Simulation summary

Formula & Space group & Method & ε′(633 nm) & Imaginary relative permittivity (2nk) at 633 nm \\
\hline
SrYMgIn & P4mm & DFT (r2SCAN) & -5.5 & 16 \\
Y2Mg3In4 & Cmce & DFT (r2SCAN) & -6.0 & 22 \\
La-Cu-Al compound LaCu$_{3}$Al$_{2}$ & Cmcm & DFT (r2SCAN) & 1.1 & 20 \\
strontium palladium tin silicide (Sr$_{2}$Pd$_{4}$SnSi$_{3}$) & P-4m2 & DFT (r2SCAN) & -11 & 11 \\
LaZnGeO & P4/nmm & DFT (r2SCAN) & 8.4 & 1.4 \\
Li3YBi2 & P-3m1 & DFT (r2SCAN) & 11 & 17 \\
Pd-Cu-In compound Pd$_{4}$Cu$_{3}$In$_{2}$ & C2/m & DFT (r2SCAN) & -10 & 12 \\
Mg-Rh-In compound Mg$_{6}$Rh$_{5}$In & Immm & DFT (r2SCAN) & -10 & 19 \\
SmPd3S4 & Pm-3n & DFT (r2SCAN) & 10 & 16 \\
scandium rhodium iridium carbide (Sc$_{2}$Rh$_{4}$Ir$_{2}$C) & I4/mmm & DFT (r2SCAN) & 6.8 & 24 \\
Ag2SnSb & C2/m & DFT (r2SCAN) & -13 & 24 \\
La-Ru-Cu compound La$_{4}$RuCu & C2/c & DFT (r2SCAN) & 1.4 & 17 \\
palladium antimonide (Pd$_{5}$Sb) & C2/m & DFT (r2SCAN) & -9.8 & 20 \\
copper palladium selenide (CuPdSe) & C2/m & DFT (r2SCAN) & 0.31 & 13 \\
Mo-Co compound MoCo$_{8}$ & I4/mmm & DFT (r2SCAN) & -3.5 & 34 \\
La-Ag-Ga compound LaAg$_{3}$Ga$_{2}$ & Cmmm & DFT (r2SCAN) & -6.5 & 18 \\